Calculated properties

Formula, Space group, Method, Result
orthorhombic Mo19FeSi40, #21, r2SCAN, volume of the conventional unit cell (Z = 2) 1591 Å³
rhombohedral In3GaO6, #146, PBEsol, unit cell volume (hexagonal axes) 355.6 Å³; number of formula units Z 3; volume per atom 11.85 Å³
cubic Lu2AuHg, #225, r2SCAN, cell volume V 361.3 Å³; number of formula units Z 4
monoclinic ZrSnS2Se2, #8, r2SCAN, cell volume V (Z = 4) 614.5 Å³; volume per atom 25.60 Å³
trigonal MgSc2C2, #164, PET-OMAD-S (machine-learned potential), unit cell volume (Z = 1) 65.74 Å³
hexagonal ZrIr3B4, #176, r2SCAN, volume of the conventional unit cell (16 atoms) 175.8 Å³
orthorhombic Li4CaB2O6, #58, PET-MAD-S 1.6 (machine-learned potential), unit cell volume 256.3 Å³; number of formula units Z 2
SnPbSeTe, I-4m2, SevenNet-l3i5 (machine-learned potential), volume of the unit cell 505.6 Å³; number of atoms in the cell 16